Q: What does PBE+D3(BJ) give for tetragonal LiOH (P4/nmm, tetragonal) (under uniaxial strain of -2.4% in the [110] direction, other dimensions fixed)?
A: The average nearest-neighbor distance is 1.290 Å, the shortest center-to-vertex distance in the O coordination polyhedron is 0.969 Å and the maximum distance from O to its first-shell neighbors is 0.969 Å.

Task: estimate the PBEsol result for B32 LiAl (ε_biax = +2% in the (001) plane, all other strains zero).
Answer: average nearest-neighbor distance 2.773 Å, shortest center-to-vertex distance in the Al coordination polyhedron 2.773 Å and maximum distance from Al to its first-shell neighbors 2.773 Å